| Compound | Space group | Functional | Result |
|---|---|---|---|
| MgCdO2 | R-3m | GGA-PBEsol | frequency of the lowest Γ-point optical mode (negative values denote imaginary frequencies) 154.0 cm^-1; linear CTE α_avg (300 K) 11.99 ppm/°C; linear thermal expansion coefficient perpendicular to the c axis at 300 K 12.59 ppm/°C; linear thermal expansion coefficient parallel to the c axis at 300 K 10.80 ppm/°C; thermodynamic Grüneisen parameter γ_th at 300 K 1.723; heat capacity at 300 K under constant pressure 85.16 J/(mol K) |
| CoPt2Zn | Pmmm, orthorhombic | r²SCAN | energy above the convex hull 21 meV atom⁻¹; cohesive energy (E_coh) 4.75 eV per atom; density of states at the Fermi level 0.36 per eV per atom; γ_band 3.40 mJ/(mol K²); ρ_calc 15.4 g/cm³; ΔE_f with SOC -0.340 eV per atom |